Computed values

Within r2SCAN, Cu₁₃Ge₃S₁₆W [No. 218] (at 300 kelvin) is found to have a 50% thermal conductivity accumulation frequency at 100 nm grain size of 41 cm⁻¹ and a 90% thermal conductivity accumulation frequency at 100 nm grain size of 60 cm⁻¹.
Within r2SCAN, Sr-hardystonite (O₇Si₂Sr₂Zn) (at 300 kelvin) is found to have a 50% thermal conductivity accumulation frequency at 100 nm grain size of 60 cm⁻¹ and a 90% thermal conductivity accumulation frequency at 100 nm grain size of 197 cm⁻¹.
MnN₃Sr₂ [No. 2] (at 300 kelvin) was studied in r2SCAN, where its 50% thermal conductivity accumulation frequency at 100 nm grain size equals 72 cm⁻¹ and its 90% thermal conductivity accumulation frequency at 100 nm grain size equals 187 cm⁻¹.
FeO₈P₂Zn₂ [No. 2] (at 300 kelvin) was studied in r²SCAN+U, where its 50% thermal conductivity accumulation frequency at 100 nm grain size equals 65 cm⁻¹ and its 90% thermal conductivity accumulation frequency at 100 nm grain size equals 200 cm⁻¹.
Within r2SCAN, B₂O₄Sr [No. 14] (at 300 kelvin) is found to have a 50% thermal conductivity accumulation frequency at 100 nm grain size of 109 cm⁻¹ and a 90% thermal conductivity accumulation frequency at 100 nm grain size of 517 cm⁻¹.
Within r2SCAN, AgNi₂S₄V [No. 111] (at 600 kelvin) is found to have a 50% thermal conductivity accumulation frequency at 100 nm grain size of 32 cm⁻¹ and a 90% thermal conductivity accumulation frequency at 100 nm grain size of 96 cm⁻¹.
Within r2SCAN, BaSb2B4O12 [C2/c] (at 300 K) is found to have a 50% thermal conductivity accumulation frequency at 100 nm grain size of 71 cm⁻¹ and a 90% thermal conductivity accumulation frequency at 100 nm grain size of 258 cm⁻¹.
CuPS3 [P42/mnm] (at 600 K) was studied in r2SCAN, where its 50% thermal conductivity accumulation frequency at 100 nm grain size equals 41 cm⁻¹ and its 90% thermal conductivity accumulation frequency at 100 nm grain size equals 78 cm⁻¹.